Computed values

formula & space group & system & theory & remark & result \\
\hline
kesterite AgCuZnSnSe₄ & - & magnesium substituting for copper, in the growth that favours it most & r2SCAN+rVV10 with HSE06 band edges & - & formation energy in the +1 charge state with the Fermi level at the valence band maximum -0.13 eV; formation energy in the 0 charge state with the Fermi level at the valence band maximum 0.65 eV \\
Ag₂CdSiSe₄ & I-42m & nitrogen substituting for selenium, in the growth that favours it most & r2SCAN+rVV10 with HSE06 band edges & further charges may be stable & formation energy in the -1 charge state with the Fermi level at the valence band maximum 3.54 eV \\